{"compound": "AuHf₂H₂", "space_group": "I4/mmm", "method": "DFT (r2SCAN)", "unit cell volume (Z = 2) [Å³]": 129.7, "volume per atom [Å³]": 12.97}
{"compound": "Zn₂MgS₃", "space_group": "Cmc2₁", "method": "DFT (PBEsol)", "unit cell volume (Z = 4) [Å³]": 487.4, "volume per atom [Å³]": 20.31}
{"compound": "VLuNaO₄", "space_group": "Pbcm", "method": "PBE+U", "unit cell volume [Å³]": 343.0, "number of formula units Z": 4, "volume per atom [Å³]": 12.25}
{"compound": "NdRhIn2", "space_group": "Cmcm", "method": "DFT (r2SCAN)", "unit cell volume (16 atoms) [Å³]": 361.0}